## CaNiGe2(1 1 0) surface (Cmcm, orthorhombic)
r²SCAN results
remark: on (110), next to Ge and Ni
final-state energy for H2 dissociation onto adjacent sites (r2SCAN): 0.00 eV